Formula & Space group & Functional & Remark & Result \\
\hline
(H$_3$O)$_4$HfIrF$_{12}$ & P$\bar{1}$ & r2SCAN+rVV10 & - & volume of the unit cell 291.9 Å³; number of formula units Z 1 \\
La$_2$Co$_2$NiPt & Imm2 & DFT-PBEsol & - & volume of the unit cell 230.3 Å³; number of atoms in the cell 12 \\
TaMoNb$_4$W$_6$ & I4/mmm & PET-MAD-S 1.6 (machine-learned potential) & - & volume of the unit cell 402.5 Å³; number of atoms in the cell 24; volume per atom 16.77 Å³ \\
MgZnSe$_2$ & P3m1 & DFT (LDA) & - & volume of the unit cell 192.1 Å³; number of formula units Z 2; volume per atom 24.02 Å³ \\
L12-ordered NiPd$_3$ & - & DFT (r2SCAN) & - & volume of the unit cell (4 atoms) 56.00 Å³; volume per atom 14.00 Å³ \\
barium hexafluorohafnate & R$\bar{3}$m & DFT (r2SCAN) & - & volume of the unit cell (hexagonal axes) 370.1 Å³; number of atoms in the cell 24 \\
Zn8Sb15IF64 & Cm & rev-vdW-DF2 & - & volume of the unit cell 2621 Å³; number of atoms in the cell 176 \\
Hf2GeSiTe8 & Pmmm & DFT-PBEsol & - & volume of the unit cell 369.2 Å³; number of formula units Z 1 \\
CsLaSe$_2$ & R$\bar{3}$m & PET-OMAD-S (machine-learned potential) & - & volume of the unit cell (hexagonal axes, 12 atoms) 420.0 Å³ \\
MgNiCu$_4$H$_4$ & Cmmm & DFT (r2SCAN) & - & volume of the unit cell (20 atoms) 165.8 Å³ \\
beta-tin(II) selenide & - & DFT (LDA) & - & volume of the unit cell 197.5 Å³; number of atoms in the cell 8; volume per atom 24.69 Å³ \\
ScHfRhPt & F$\bar{4}$3m & DFT-PBEsol & - & volume of the unit cell 273.6 Å³; number of atoms in the cell 16; volume per atom 17.10 Å³ \\
CrFeCo$_4$ & P$\bar{1}$ & DFT-PBEsol & doubtful & volume of the unit cell (12 atoms) 122.2 Å³; volume per atom 10.19 Å³ \\
RbCN & Imm2 & r2SCAN+rVV10 & - & volume of the unit cell 153.2 Å³; number of formula units Z 2 \\
ReCoOsB2 & Imm2 & DFT (r2SCAN) & - & volume of the unit cell 98.00 Å³; number of formula units Z 2 \\
elemental phosphorus & P$\bar{3}$m1 & r2SCAN+D3(BJ) & doubtful: it relaxed to a cell whose proportions differ from the given one's by over 8% & volume of the unit cell 42.15 Å³; number of atoms in the cell 2 \\